| Formula | Symmetry | Method | Result |
|---|---|---|---|
| AgMnBr4 | #14 | r2SCAN+rVV10 | unit-cell volume 319.0 Å³; number of formula units Z 2 |
| Ba3Ga2O6 | #139 | GGA-PBEsol | unit-cell volume 333.6 Å³; number of atoms in the cell 22 |
| Rb2PoI6 | #87 | r²SCAN | unit-cell volume 830.0 Å³; number of formula units Z 2; volume per atom 46.11 Å³ |
| zinc-blende InP | - | GGA-PBE | unit-cell volume 215.1 Å³; number of atoms in the cell 8 |